DFT results

Calculations on Ti3Ni2Ga3 (space group P-62m) with r2SCAN meta-GGA yield an interband ε2 at 3 eV of 14 and an interband ε2 at 5 eV of 12.
With rev-vdW-DF2, we obtain for NbPt2Ni (space group I4/mmm) (same cell size and shape as HfPt2Ni) a net magnetization of 0.00 μB/atom.
With r2SCAN+rVV10 shifted to the HSE06 gap, we obtain for Sr2Sb (space group P4/nmm) a long-wavelength refractive index of 3.22, an ion-clamped dielectric constant of 10.4, a real refractive index (589 nm) of 3.44, a Δn(λ → ∞) of 0.038, a Δn at 589 nm of 0.046 and an E_onset (direct absorption, α = 1/μm) of 0.96 eV.
Calculations on WCoNi2Ge2 (space group P4mm) with optPBE-vdW yield a net magnetization of 0.15 μB/atom.
Calculations on Ca2ZnGa (space group Fm-3m) with PBEsol+D3 yield a lowest zone-centre optic mode frequency (negative when imaginary) of 91.33 1/cm.
Calculations on Sr2ScGaS5 (space group Cmc21) with r2SCAN meta-GGA yield a magnitude of the Ga quadrupole coupling constant of 20.3 MHz and a Ga NQR frequency ν_NQR (highest line) of 10.9 MHz.
With r2SCAN shifted to the HSE06 gap with spin–orbit coupling, we obtain for BiCuGe2S6 (space group C2/c) a calculated E_onset − Eg of 0.19 eV, an E_onset (direct absorption, α = 10/μm) of 1.95 eV, an α_dir(589 nm) of 13 per μm and a theoretical maximum power conversion efficiency of a 0.5 μm thick solar cell from direct absorption of 25.5 %.
With r2SCAN with HSE06 band edges, we obtain for an oxygen antisite on the arsenic site (OAs) in YZnAsO (space group P4/nmm) (optimal growth conditions for forming the defect) a formation energy in the +1 charge state with the Fermi level at the valence band maximum of 1.84 eV, a formation energy in the 0 charge state with the Fermi level at the valence band maximum of 2.99 eV and a formation energy in the -1 charge state with the Fermi level at the valence band maximum of 3.17 eV.
With r2SCAN meta-GGA, we obtain for Cu10Ge3 (space group P63/m) a reflectance at 450 nm of 55 %, a reflectance at 550 nm of 64 %, a reflectance at 633 nm of 69 % and a reflectance at 650 nm of 69 %.
With r2SCAN with HSE06 band edges, we obtain for Ga vacancy in inverse spinel MgGa2O4 (space group Imma) (site 4a at 0 0 0) a (2-/3-) defect level above the top of the valence band of 3.02 eV and a (2-/3-) defect level below the bottom of the conduction band of 1.53 eV.
With r2SCAN+U, we obtain for CaMgCrO4F (space group C2/c) (remark: has imaginary modes) a minimum phonon frequency (negative if imaginary) of -18 1/cm, a largest phonon frequency in the Brillouin zone of 919 1/cm and a highest Γ-point LO phonon wavenumber of 918 1/cm.
Calculations on Sc3HfZr2Ru3Ir3 (space group Imm2) with PET-OMat-S (machine-learned potential) yield a bulk modulus of 173 GPa.
Calculations on V4Fe2Si5 (space group Ibam) with r2SCAN meta-GGA yield an on-site magnetic moment m_Fe of 1.98 μB.
Calculations on LiBaPb3B3N6 (space group R-3m) with DFT (PBEsol) yield a formation energy from the elements of -0.38 eV/atom.
With r2SCAN+rVV10, we obtain for Ba2In2Sb2P (space group P-1) an occupation n_5p per Ba atom of 6.0, an occupied Ba 5p band center relative to the Fermi level of -13.90 eV, an occupation n_5s per In atom of 1.3, an occupied In 5s band center relative to the Fermi level of -5.45 eV, an occupation n_5p per In atom of 2.0 and an occupation n_5s per Sb atom of 1.7.
Calculations on substitutional zirconium on the lanthanum site (ZrLa) in La3InO6 (space group Cmc21) (at (0.2, 0.39, 0.04) on the 8b Wyckoff position) with r2SCAN with HSE06 band edges (remark: further charges may be stable) yield a (1+/1-) defect level above the top of the valence band of 3.56 eV and a (1+/1-) defect level below the bottom of the conduction band of 0.72 eV.
Calculations on substitutional aluminum on the zinc site (AlZn) in Zn3BeTe4 (space group P-43m) with DD-RSH-CAM yield a (1+/1-) defect level above the top of the valence band of 2.50 eV and a (1+/1-) defect level below the bottom of the conduction band of 0.65 eV.
With DFT (PBEsol), we obtain for Cu3Zn (space group P4/mmm) an intrinsic resistivity at 300 K of 2.9 uOhm cm.
With r2SCAN shifted to the HSE06 gap, we obtain for LiYSe2 (space group R-3m) a long-wavelength refractive index of 2.44, an ion-clamped dielectric constant of 5.94, a real refractive index (589 nm) of 2.59, a Δn(λ → ∞) of 0.094, a Δn at 589 nm of 0.126 and an E_onset (direct absorption, α = 1/μm) of 3.66 eV.
Calculations on Ce6PuMg2 (space group C2/m) with r2SCAN meta-GGA yield an occupation n_5f per Pu atom of 6.1 and an occupied Pu 5f band center relative to the Fermi level of -1.03 eV.
With PET-OMAD-S (machine-learned potential), we obtain for γ-MoC ((0001)-plane biaxial strain: +2%) (remark: without LO-TO splitting) a highest Γ-point phonon frequency of 572 1/cm.
Calculations on Mg4Ag5In (space group P4/mmm) with r2SCAN meta-GGA yield a wavelength of the reflectance dip of 740 nm and a reflectivity at the dip wavelength of 69 %.
With r2SCAN+rVV10, we obtain for the (101) surface of NdPt2In7 (space group I4/mmm) a surface energy γ of 1.16 J m⁻².
With r2SCAN+rVV10, we obtain for SrCaZnAs2 (space group Cmc21) (at 600 K) an upper cut-off frequency enclosing 50% of the integrated spectral thermal conductivity κ(ω) for 100 nm grains of 56 1/cm and an upper cut-off frequency enclosing 90% of the integrated spectral thermal conductivity κ(ω) for 100 nm grains of 145 1/cm.